| Compound | Symmetry | System | Theory | Magnetization M [μB per atom] | observed |
|---|---|---|---|---|---|
| CrIn₂F₄ | P2/m, no. 10 | - | r²SCAN+U+rVV10 | 0.00 | - |
| Cr3FeB2 | Fmm2 | - | r²SCAN | 0.21 | - |
| Bi₂MnZr₃Hf₃ | P-62m, no. 189 | - | r²SCAN | 0.00 | - |
| Cr₃Ba₆O₁₄ | P3, no. 143 | with the lattice vectors of Ba₆Mo₃O₁₄ | r²SCAN | 0.09 | - |
| CuNi₂Se₂O₆Cl₂ | C2/m, no. 12 | - | r²SCAN+U+rVV10 | 0.00 | - |
| Cu₄MoTi₅ | P4/mmm, no. 123 | - | vdW-DF-C09 | 0.22 | - |
| IrK₆F₁₂ | R-3, no. 148 | - | r²SCAN | 0.16 | - |
| Ag2CuP2O7 | C2/c | - | r²SCAN | 0.00 | - |
| Mn5Rh | P4/mmm | - | r²SCAN | 3.37 | - |
| MgV₃O₁₃P₃ | P2₁, no. 4 | - | r²SCAN+U | 0.30 | - |
| CrBr₃ | R-3, no. 148 | - | r²SCAN+U+rVV10 | 0.75 | saturation moment per atom = 0.75 μB (extrapolated to 0 K) |
| Pt₃Pu₂Si₅ | Ibam, no. 72 | - | r²SCAN | 0.00 | - |
| CaLa3Rh4O12 | Pm | - | r²SCAN | 0.05 | - |
| Sn₄MoNb | I4/mcm, no. 140 | - | r²SCAN | 0.00 | - |
| UTl₄Se₄ | C2/m, no. 12 | - | r²SCAN+rVV10 | 0.22 | - |
| Cu2MnHfS4 | Pna21 | - | r²SCAN+rVV10 | 0.00 | - |